First-principles data

MACE-MPA-0 (machine-learned potential) gives cubic HfPdMnGa intermetallic (space group F-43m) a conventional cell volume (Z = 4) of 252.0 Å³ and a volume per atom of 15.75 Å³.
HSE06 hybrid DFT gives cubic Ni2AuSn intermetallic (space group Fm-3m) a conventional cell volume (16 atoms) of 229.7 Å³.